Calculated properties

With r2SCAN, we obtain for GaAl3Ca6As8 (P1) an E_f of -1.12 eV/atom. Calculations on K2B4O7 (P-1) with r²SCAN shifted to the HSE06 gap yield a lowest photon energy with direct absorption coefficient α_dir ≥ 1 μm⁻¹ of 7.42 eV, a theoretical absorption threshold measured from the band-gap energy of 0.77 eV, a lowest photon energy with direct absorption coefficient α_dir ≥ 10 μm⁻¹ of 8.56 eV, an α_dir(589 nm) of 0.00 per μm and a maximum theoretical PV efficiency for a 0.5-micrometer-thick absorber (direct absorption only) of 0.0 %. With r2SCAN, we obtain for Pt3Co2Ti4 (P-3m1) an elastic modulus c11 of 292 GPa, an elastic modulus c12 of 149 GPa, an elastic modulus c13 of 133 GPa, an elastic modulus c33 of 244 GPa, an elastic modulus c44 of 59.2 GPa and an elastic modulus c14 of -37.9 GPa. With r²SCAN+rVV10, we obtain for amorphous Al67Si33 oxide (remark: a learned potential made the glass) a phonon heat capacity Cv(100 K) in the harmonic approximation of 0.240 J g⁻¹ K⁻¹, a phonon heat capacity Cv(150 K) in the harmonic approximation of 0.406 J g⁻¹ K⁻¹, a phonon heat capacity Cv(200 K) in the harmonic approximation of 0.550 J g⁻¹ K⁻¹, a phonon heat capacity Cv(250 K) in the harmonic approximation of 0.670 J g⁻¹ K⁻¹, a phonon heat capacity Cv(300 K) in the harmonic approximation of 0.767 J g⁻¹ K⁻¹ and a phonon heat capacity Cv(400 K) in the harmonic approximation of 0.908 J g⁻¹ K⁻¹. Calculations on a configurationally random alloy of Gd1.25La0.75O3 (P-3m1) with r2SCAN yield a mixing energy of 12.9 meV/atom, an interaction parameter Ω of 0.137 eV per shared site, a ρ_calc of 7.70 g/cm3 and an excess volume relative to Vegard's law of 0.2 %. With r2SCAN, we obtain for Pt6VZr (P4/mmm) a 4d-projected electron count per Zr site in the occupied bands of 2.9, a centroid of the occupied Zr 4d PDOS (EF = 0) of -3.91 eV, a 3d-projected electron count per V site in the occupied bands of 3.7, a centroid of the occupied V 3d PDOS (EF = 0) of -2.14 eV, a 5d-projected electron count per Pt site in the occupied bands of 9.0 and a centroid of the occupied Pt 5d PDOS (EF = 0) of -3.75 eV. Calculations on interstitial H in Zr3NbC4 (R-3m) with r2SCAN yield a H–host binding energy for a single guest atom of -0.77 eV, a volume occupied by a single inserted H atom of 2.5 Å³ and a change in total cell magnetisation on addition of one hydrogen atom of 0.00 μ_B. With r2SCAN, we obtain for Al2IrLa (Cmcm) a density of states at the Fermi level with spin-orbit coupling of 0.66 per eV per atom and a binding energy per atom relative to free atoms (SOC included) of 5.23 eV/atom. With r2SCAN, we obtain for Sc2BC2 (I4/mmm) a Tc (μ* = 0.10) of 0.25 K and a Tc (μ* = 0.16) of 0.00 K. Calculations on SnCa2Se3 (P-3m1) with r2SCAN yield a ρ_calc of 4.483 g/cm3, a mean nearest-neighbour distance of 2.986 angstrom, a cell length a of 4.225 angstrom, a unit cell dimension c of 10.44 angstrom and an average distance from the Se site to its 6 nearest neighbors of 2.997 angstrom. With r²SCAN with spin–orbit coupling, we obtain for hole carriers in Ta2Ca4O9 (P-3c1) (remark: The holes are so heavy that they may hop rather than move in bands, which the calculation assumes) a Seebeck coefficient (1e+18 cm⁻³ doping, 300 K) of 817 μV K⁻¹, a Seebeck coefficient (1e+19 cm⁻³ doping, 300 K) of 619 μV K⁻¹, a Seebeck coefficient (1e+20 cm⁻³ doping, 300 K) of 420 μV K⁻¹ and a Seebeck coefficient (1e+21 cm⁻³ doping, 300 K) of 219 μV K⁻¹. Calculations on a (100)-oriented surface of Cu2CaO2 (I4_1/amd) with r2SCAN yield a specific surface energy of 0.76 J/m2. Calculations on GaCu4Ca (P-6m2) with r2SCAN yield an electric field gradient (EFG) Vzz at calcium nuclei of 2.67 ×10²¹ V/m², an asymmetry parameter of the electric field gradient at Ca of 0.00, an abs(CQ) for Ca of 2.64 MHz, a highest ν_NQR(Ca) of 0.565 MHz, an electric field gradient (EFG) Vzz at gallium nuclei of -4.53 ×10²¹ V/m² and an asymmetry parameter of the electric field gradient at Ga of 0.00. Calculations on a (20-23)-oriented surface of Co3Mn2Si (P6_3/mmc) with r2SCAN yield a specific surface energy of 2.22 J/m2. Calculations on Ni3Pt5Ir (P31m) with LDA (remark: doubtful: the smearing may have much effect on the result) yield a maximum atom-resolved spin moment of 0.528 μ_B. With r²SCAN+rVV10, we obtain for CsSmMnSe3 (Cmcm) (at 600 K) a lattice thermal conductivity (κl) along [100] of 1.1 W m⁻¹ K⁻¹, a b-axis lattice thermal conductivity of 0.33 W m⁻¹ K⁻¹ and a κL along c of 0.66 W m⁻¹ K⁻¹.